KTbS2 (R-3m), N atom occupying a S lattice site, in the growth that favours it most by r2SCAN+rVV10 with HSE06 band edges => formation energy with Fermi level at valence band top (charge +2) 0.77 eV, formation energy with Fermi level at valence band top (charge 0) 2.22 eV, formation energy with Fermi level at valence band top (charge -1) 3.09 eV
BiScTe3 (R3m), vanadium atom occupying a Sc lattice site, in the growth that favours it most by r2SCAN+rVV10 with HSE06 band edges => formation energy with Fermi level at valence band top (charge +2) 1.45 eV, formation energy with Fermi level at valence band top (charge +1) 0.82 eV, formation energy with Fermi level at valence band top (charge 0) 0.59 eV, formation energy with Fermi level at valence band top (charge -1) 0.83 eV
Bi2PdZrO6 (C2), Pb atom occupying a Bi lattice site, in the growth that favours it most by r2SCAN with HSE06 band edges (remark: further charges may be stable) => formation energy with Fermi level at valence band top (charge -1) 1.29 eV
AgZnAsO4 (I-4), Ag-on-Zn antisite, in equilibrium with the phases into which the crystal would decompose by r2SCAN with HSE06 band edges (remark: further charges may be stable) => formation energy with Fermi level at valence band top (charge 0) 1.24 eV, formation energy with Fermi level at valence band top (charge -1) 2.62 eV
Mg2Zn3SeS4 (I-4m2), Co atom occupying a Mg lattice site, in the growth that favours it most by r2SCAN with HSE06 band edges (remark: further charges may be stable) => formation energy with Fermi level at valence band top (charge +2) 0.58 eV, formation energy with Fermi level at valence band top (charge +1) -0.34 eV, formation energy with Fermi level at valence band top (charge 0) 0.07 eV, formation energy with Fermi level at valence band top (charge -1) 3.11 eV
C9H8O4S (P-1), C vacancy, site 2i at 0.36 1.0 0.68, in equilibrium with the phases into which the crystal would decompose by r2SCAN+rVV10 with HSE06 band edges (remark: further charges may be stable) => formation energy with Fermi level at valence band top (charge 0) 3.46 eV, formation energy with Fermi level at valence band top (charge -2) 5.58 eV
Y4Ga2O9 (P2_1/c), Cl atom occupying an O lattice site, site 4e at 0.19 0.01 0.61, in the growth that favours it most by r2SCAN with HSE06 band edges => formation energy with Fermi level at valence band top (charge +1) -2.71 eV, formation energy with Fermi level at valence band top (charge 0) 1.94 eV, formation energy with Fermi level at valence band top (charge -1) 5.72 eV
MgTa2O6 (Pbcn), interstitial Mg, in the growth that favours it most by r2SCAN with HSE06 band edges (remark: further charges may be stable) => formation energy with Fermi level at valence band top (charge +2) -6.60 eV, formation energy with Fermi level at valence band top (charge +1) -1.69 eV, formation energy with Fermi level at valence band top (charge 0) 3.29 eV